Simulation summary

compound; theory; HSE06 band gap of the free-standing monolayer [eV]
beta-indium(II) selenide; the single-layer tool (HSE06, on r²SCAN+rVV10's structure); 2.44